First-principles data

r2SCAN gives orthorhombic Sr5CaAl2O8F2 (Fmm2, No. 42) a theoretical VBM–CBM gap of 5.14 eV.
r2SCAN gives Y5Ga2Si2 (Cmce) an imaginary part of the interband dielectric function at 0.5 eV of 45, an imaginary part of the interband dielectric function at 0.75 eV of 36, an imaginary part of the interband dielectric function at 1 eV of 24, an imaginary part of the interband dielectric function at 1.25 eV of 20, an imaginary part of the interband dielectric function at 1.5 eV of 17 and an imaginary part of the interband dielectric function at 2 eV of 16.
HSE06 gives a LuVO3 perovskite(100) slab (top layer 2 O, then Lu, from the bulk band edges) a VBM depth below vacuum of 4.99 eV.
r2SCAN predicts that monoclinic BaHf(PO4)2 (C2/m, No. 12) has an electronic part of the relative permittivity (εel) of 2.83, an ionic part of the relative permittivity of 9.51, a refractive index of 1.68, a birefringence of 0.022, a normal-incidence reflectance below the band gap of 0.065 and an electronic polarizability volume of 16.2 Å³ per formula unit.
r²SCAN+rVV10 predicts that a P-3m1 Co2AlSi2(11-20)/Fm-3m CaO(100) stack has a shortest interatomic distance across the interface of 1.83 angstrom and a potential step due to the interface dipole of 2.36 eV.
r²SCAN with HSE06 band edges predicts that Mg on Sc's site in ZnSc2O4 (Fd-3m) (remark: further charges may be stable) has a free-to-bound emission linewidth at 300 K (electron capture in charge state 0) of 0.67 eV.
r²SCAN+rVV10 predicts that Mg4GeBiI (P-3m1) has an exfoliation energy per unit area of 12.1 meV/Å^2, a monolayer ionization potential of 4.96 eV, a total magnetic moment per area of an isolated single layer of 0 μB per nm², a theoretical offset of the lowest direct gap above the band gap Eg in a free-standing single layer of 0.85 eV and a theoretical band gap shift of the free-standing single layer relative to the bulk of 0.01 eV.
r2SCAN gives tetragonal LiCe2AgO2Te2 (P-4m2, No. 115) a splitting between the top valence band and the next same-spin band of 0.00 eV and an energy distance to the opposite-spin VBM of 0.92 eV.
r2SCAN predicts that a vacancy of N next to a vacancy of Si in beta-Si3N4 (P63/m) has a transition level ε(+2/+1) measured from the VBM of -0.23 eV, a transition level ε(+1/0) measured from the VBM of 0.43 eV, a transition level ε(0/−1) measured from the VBM of 1.01 eV and a transition level ε(−1/−3) measured from the VBM of 1.66 eV.
PBE0 gives tetragonal SrAg2Se2 (I4/mmm, No. 139) a theoretical minimum direct energy gap of 1.917 eV.
r²SCAN+rVV10 predicts that monolayer MoSe2 on TaC(100) has a rigid work of separation of 0.652 J/m2, an interfacial separation d_int of 3.07 angstrom, a contact work function of 3.65 eV and a change in E_vac after adding the 2D layer of 0.482 eV.
r²SCAN+rVV10 predicts that hexagonal Y6AuTe2 (P-62m, No. 189) has a ρλ along the worst axis of 63.7 ×10⁻¹⁶ Ω m² and a charge-current spin polarization Pj of 25 %.
r²SCAN+rVV10 gives monoclinic TiSnS4 (C2/m, No. 12) a density of states at the Fermi energy including spin-orbit interaction of 0.04 per eV per atom.
r2SCAN predicts that a monoclinic Fe2Co13(11-3) slab (C2/m, No. 12) has a work function Φ of 5.07 eV.
HSE06 predicts that orthorhombic Na3CmO4 (Fmmm, No. 69) has a theoretical VBM–CBM gap of 0.19 eV.
HSE06 gives Bi substituting for Hf (next to 6 Se) in a sheet of Hf3Zr2S4Se6 (1 in 6) a theoretical largest eigenvalue gap in the neighborhood of the Fermi level of 1.071 eV and a theoretical HOMO-LUMO gap of 0.000 eV.
HSE06 + spin-orbit coupling gives holes in AlF3 (Pm-3m) a peak τ-scaled power factor σS²/τ at 300 K of 41 ×10¹⁰ W/(m K² s), a peak τ-scaled power factor σS²/τ at 600 K of 66 ×10¹⁰ W/(m K² s) and a peak τ-scaled power factor σS²/τ at 900 K of 80 ×10¹⁰ W/(m K² s).
r2SCAN gives Ni8Al (I4/mmm) a n(Ni 3d) per atom summed over filled states of 8.8, a normalized first moment of the occupied Ni 3d projected density of states about EF of -2.17 eV, a n(Al 3p) per atom summed over filled states of 2.6 and a normalized first moment of the occupied Al 3p projected density of states about EF of -4.39 eV.
r2SCAN gives AlB2-type uranium diboride a n(U 6d) per atom summed over filled states of 2.6, a normalized first moment of the occupied U 6d projected density of states about EF of -3.60 eV, a n(U 5f) per atom summed over filled states of 2.9, a normalized first moment of the occupied U 5f projected density of states about EF of -1.03 eV, a n(B 2p) per atom summed over filled states of 2.2 and a normalized first moment of the occupied B 2p projected density of states about EF of -3.75 eV.
r2SCAN predicts that monoclinic AgCdAlTe3 (Cm, No. 8) has a powder d_eff of 49.7 pm/V, a largest nonlinear optical coefficient d with fundamental and second harmonic polarised in the same direction of 89.7 pm/V and a Miller coefficient of 0.165 pm/V.
r²SCAN+rVV10 with HSE06 band edges gives a Pm-3m RbAu(110)/I-42d CuInSe2(110) stack a valence band offset of RbAu with respect to CuInSe2 of 0.381 eV and a conduction band offset of RbAu with respect to CuInSe2 of -0.181 eV.
r2SCAN predicts that orthorhombic Y2FeIr2 (Immm, No. 71) has a bulk modulus K of 134 GPa.
r2SCAN predicts that the (110) surface of Li3NbO4 (I-43m) (ending in Li2O2 over Li2Nb) has a mean of the two principal surface stresses (tension positive) of -0.1 N/m.
r2SCAN predicts that ZnSnPAs (I212121) has a mh* (harmonic average over directions) of 0.138 m_e.